Computed values

| compound | symmetry | method | result |
|---|---|---|---|
| Al3 Hf1 Zn2 | Cmmm | r²SCAN | Drude plasma frequency 4.91 eV; √⟨v_F²⟩ 7.78 ×10⁵ m/s; bulk resistivity × electron mean free path 17.7 ×10⁻¹⁶ Ω m²; min. plasma freq. 4.48 eV; highest plasma frequency ωp in any direction 5.56 eV; figure of merit ρλ along the optimal transport axis 15.2 ×10⁻¹⁶ Ω m² |
| Ag3 Ba3 Sn8 | C2/m | r²SCAN | Drude plasma frequency 3.26 eV; √⟨v_F²⟩ 6.18 ×10⁵ m/s; bulk resistivity × electron mean free path 31.6 ×10⁻¹⁶ Ω m²; min. plasma freq. 1.70 eV; highest plasma frequency ωp in any direction 4.02 eV; figure of merit ρλ along the optimal transport axis 22.7 ×10⁻¹⁶ Ω m² |
| Au2 Co1 La8 | C2/m | r²SCAN | Drude plasma frequency 1.98 eV; √⟨v_F²⟩ 2.23 ×10⁵ m/s; bulk resistivity × electron mean free path 30.4 ×10⁻¹⁶ Ω m²; min. plasma freq. 1.83 eV; highest plasma frequency ωp in any direction 2.17 eV; figure of merit ρλ along the optimal transport axis 26.9 ×10⁻¹⁶ Ω m² |
| Ga6 In1 Mg12 | R-3 | r²SCAN | Drude plasma frequency 5.21 eV; √⟨v_F²⟩ 7.97 ×10⁵ m/s; bulk resistivity × electron mean free path 15.3 ×10⁻¹⁶ Ω m²; min. plasma freq. 5.15 eV; highest plasma frequency ωp in any direction 5.33 eV; figure of merit ρλ along the optimal transport axis 14.5 ×10⁻¹⁶ Ω m² |
| Ca8 Ga1 Ge2 | C2/m | r²SCAN | Drude plasma frequency 1.69 eV; √⟨v_F²⟩ 3.12 ×10⁵ m/s; bulk resistivity × electron mean free path 59.4 ×10⁻¹⁶ Ω m²; min. plasma freq. 1.12 eV; highest plasma frequency ωp in any direction 1.97 eV; figure of merit ρλ along the optimal transport axis 48.0 ×10⁻¹⁶ Ω m² |
| Ge6 Ir7 Mn4 | Im-3m | r²SCAN | Drude plasma frequency 2.61 eV; √⟨v_F²⟩ 3.57 ×10⁵ m/s; bulk resistivity × electron mean free path 27.6 ×10⁻¹⁶ Ω m²; spin polarization of the current 68 % |
| Ba1 Tl4 | C2/m | r²SCAN | Drude plasma frequency 3.25 eV; √⟨v_F²⟩ 5.54 ×10⁵ m/s; bulk resistivity × electron mean free path 27.6 ×10⁻¹⁶ Ω m²; min. plasma freq. 2.71 eV; highest plasma frequency ωp in any direction 3.71 eV; figure of merit ρλ along the optimal transport axis 21.5 ×10⁻¹⁶ Ω m² |
| La1 Pd5 Sn1 | P4/mmm | r²SCAN | Drude plasma frequency 3.95 eV; √⟨v_F²⟩ 8.50 ×10⁵ m/s; bulk resistivity × electron mean free path 27.5 ×10⁻¹⁶ Ω m²; min. plasma freq. 3.57 eV; highest plasma frequency ωp in any direction 4.12 eV; figure of merit ρλ along the optimal transport axis 25.1 ×10⁻¹⁶ Ω m² |
| CeU4O10 | R-3m | r2SCAN+U | Drude plasma frequency 0.81 eV; √⟨v_F²⟩ 0.80 ×10⁵ m/s; bulk resistivity × electron mean free path 95.8 ×10⁻¹⁶ Ω m²; min. plasma freq. 0.16 eV; highest plasma frequency ωp in any direction 0.99 eV; figure of merit ρλ along the optimal transport axis 65.2 ×10⁻¹⁶ Ω m² |
| Sc1 V2 | I4/mmm | r²SCAN | Drude plasma frequency 3.27 eV; √⟨v_F²⟩ 2.36 ×10⁵ m/s; bulk resistivity × electron mean free path 11.7 ×10⁻¹⁶ Ω m²; min. plasma freq. 2.86 eV; highest plasma frequency ωp in any direction 3.45 eV; figure of merit ρλ along the optimal transport axis 9.94 ×10⁻¹⁶ Ω m² |
| Ni3S2 | P-421m | r²SCAN | Drude plasma frequency 2.85 eV; √⟨v_F²⟩ 2.48 ×10⁵ m/s; bulk resistivity × electron mean free path 16.5 ×10⁻¹⁶ Ω m²; min. plasma freq. 2.15 eV; highest plasma frequency ωp in any direction 3.89 eV; figure of merit ρλ along the optimal transport axis 9.07 ×10⁻¹⁶ Ω m² |
| Cu6 Zn1 | R-3 | r²SCAN | Drude plasma frequency 8.62 eV; √⟨v_F²⟩ 10.7 ×10⁵ m/s; bulk resistivity × electron mean free path 7.27 ×10⁻¹⁶ Ω m²; min. plasma freq. 8.60 eV; highest plasma frequency ωp in any direction 8.63 eV; figure of merit ρλ along the optimal transport axis 6.92 ×10⁻¹⁶ Ω m² |
| Ca1 Rh1 Sn5 | P4/mmm | r²SCAN | Drude plasma frequency 4.37 eV; √⟨v_F²⟩ 7.63 ×10⁵ m/s; bulk resistivity × electron mean free path 21.0 ×10⁻¹⁶ Ω m²; min. plasma freq. 4.18 eV; highest plasma frequency ωp in any direction 4.46 eV; figure of merit ρλ along the optimal transport axis 20.4 ×10⁻¹⁶ Ω m² |
| La4 N1 Sb1 Se2 | Cmcm | r2SCAN+rVV10 | Drude plasma frequency 2.07 eV; √⟨v_F²⟩ 2.90 ×10⁵ m/s; bulk resistivity × electron mean free path 34.6 ×10⁻¹⁶ Ω m²; min. plasma freq. 1.41 eV; highest plasma frequency ωp in any direction 2.39 eV; figure of merit ρλ along the optimal transport axis 27.2 ×10⁻¹⁶ Ω m² |
| Cr2MnRu | P4mm | r²SCAN | Drude plasma frequency 2.21 eV; √⟨v_F²⟩ 2.90 ×10⁵ m/s; bulk resistivity × electron mean free path 35.0 ×10⁻¹⁶ Ω m²; min. plasma freq. 1.86 eV; highest plasma frequency ωp in any direction 2.36 eV; figure of merit ρλ along the optimal transport axis 28.8 ×10⁻¹⁶ Ω m² |
| Ca2 N2 Rh1 | I4/mmm | r²SCAN | Drude plasma frequency 2.36 eV; √⟨v_F²⟩ 2.50 ×10⁵ m/s; bulk resistivity × electron mean free path 25.2 ×10⁻¹⁶ Ω m²; min. plasma freq. 1.65 eV; highest plasma frequency ωp in any direction 2.64 eV; figure of merit ρλ along the optimal transport axis 21.6 ×10⁻¹⁶ Ω m² |
| Fe5 Ir1 Ni2 | I4/mmm | r²SCAN | Drude plasma frequency 5.32 eV; √⟨v_F²⟩ 4.19 ×10⁵ m/s; bulk resistivity × electron mean free path 10.1 ×10⁻¹⁶ Ω m²; min. plasma freq. 5.18 eV; highest plasma frequency ωp in any direction 5.60 eV; figure of merit ρλ along the optimal transport axis 9.97 ×10⁻¹⁶ Ω m² |
| Mg1 P1 Pt2 | Pnma | r²SCAN | Drude plasma frequency 2.83 eV; √⟨v_F²⟩ 4.82 ×10⁵ m/s; bulk resistivity × electron mean free path 32.3 ×10⁻¹⁶ Ω m²; min. plasma freq. 1.58 eV; highest plasma frequency ωp in any direction 3.77 eV; figure of merit ρλ along the optimal transport axis 19.1 ×10⁻¹⁶ Ω m² |
| IrPt3B2 | C2/m | r²SCAN | Drude plasma frequency 5.29 eV; √⟨v_F²⟩ 6.58 ×10⁵ m/s; bulk resistivity × electron mean free path 12.6 ×10⁻¹⁶ Ω m²; min. plasma freq. 4.77 eV; highest plasma frequency ωp in any direction 5.84 eV; figure of merit ρλ along the optimal transport axis 10.7 ×10⁻¹⁶ Ω m² |
| Ga3 Mg3 Pd2 Pt1 | P-62m | r²SCAN | Drude plasma frequency 4.94 eV; √⟨v_F²⟩ 7.84 ×10⁵ m/s; bulk resistivity × electron mean free path 16.7 ×10⁻¹⁶ Ω m²; min. plasma freq. 4.61 eV; highest plasma frequency ωp in any direction 5.56 eV; figure of merit ρλ along the optimal transport axis 13.1 ×10⁻¹⁶ Ω m² |
| Hf4ZnC2P | P-6m2 | r²SCAN | Drude plasma frequency 3.93 eV; √⟨v_F²⟩ 4.62 ×10⁵ m/s; bulk resistivity × electron mean free path 15.5 ×10⁻¹⁶ Ω m²; min. plasma freq. 1.42 eV; highest plasma frequency ωp in any direction 4.70 eV; figure of merit ρλ along the optimal transport axis 10.9 ×10⁻¹⁶ Ω m² |
| Cu4 Rh1 Sc1 | F-43m | r²SCAN | Drude plasma frequency 3.95 eV; √⟨v_F²⟩ 3.70 ×10⁵ m/s; bulk resistivity × electron mean free path 12.6 ×10⁻¹⁶ Ω m² |
| Ag2 Ce1 Cs1 F8 | I422 | r²SCAN | Drude plasma frequency 0.44 eV; √⟨v_F²⟩ 0.37 ×10⁵ m/s; bulk resistivity × electron mean free path 104 ×10⁻¹⁶ Ω m²; min. plasma freq. 0.40 eV; highest plasma frequency ωp in any direction 0.45 eV; figure of merit ρλ along the optimal transport axis 97.5 ×10⁻¹⁶ Ω m² |
| Au6 Ga1 Mg2 | P42/mnm | r²SCAN | Drude plasma frequency 5.75 eV; √⟨v_F²⟩ 9.74 ×10⁵ m/s; bulk resistivity × electron mean free path 15.3 ×10⁻¹⁶ Ω m²; min. plasma freq. 5.24 eV; highest plasma frequency ωp in any direction 6.66 eV; figure of merit ρλ along the optimal transport axis 12.0 ×10⁻¹⁶ Ω m² |